{"formula": "Ba7SnBi2O2", "sg": "No. 139", "case": "(103) slab, top layer a half-occupied layer of Sn, then Ba", "xc": "r2SCAN+rVV10", "tensile surface stress averaged over directions [N/m]": 0.2}